DFT results

We ran r2SCAN+U on KPuSn2Cl8 (space group P-1) and found that its conventional cell volume is 384.8 Å³ and its number of formula units Z is 1.
When AlInAg₂Se₄ (space group I4̄, #82) is calculated with r²SCAN, the conventional cell volume is 421.0 Å³ and the number of atoms in the cell is 16.
When C22H18B2 (space group P21/c) is calculated with PET-OMat-S+D3(BJ) (machine-learned potential) (remark: doubtful: it relaxed to a cell whose proportions differ from the given one's by over 8%), the conventional cell volume (Z = 2) is 736.0 Å³.
We ran r²SCAN on Pt₆Ba₂SiP (space group R3̄m, #166) and found that its conventional cell volume (hexagonal axes) is 615.3 Å³ and its number of atoms in the cell is 30.
When Sn₄CuAg (space group P4/mmm, #123) is calculated with HSE, the conventional cell volume is 143.7 Å³ and the number of atoms in the cell is 6.
We ran GGA-PBEsol on Lu4C2SSe (space group P-6m2) and found that its conventional cell volume is 139.7 Å³ and its number of formula units Z is 1.
We ran PW91 on NaCl-type SnSb and found that its conventional cell volume (Z = 4) is 240.8 Å³.
We ran MACE-MPA-0+D3(BJ) (machine-learned potential) on GaMgNO (space group Pca2₁, #29) and found that its conventional cell volume is 189.8 Å³ and its number of atoms in the cell is 16.